With PET-MAD-S 1.6 (machine-learned potential), we obtain for tetragonal Mg₂AgGaS₄ (I4̄2m) a bulk modulus of 61 GPa. With r2SCAN meta-GGA, we obtain for tetragonal Y₂Zn₅Al₃ (P4̄m2) an interband ε2 (0.5 eV) of 54, an interband ε2 (0.75 eV) of 24, an interband ε2 (1 eV) of 19, an interband ε2 (1.25 eV) of 25, an interband ε2 (1.5 eV) of 32 and an interband ε2 (2 eV) of 23.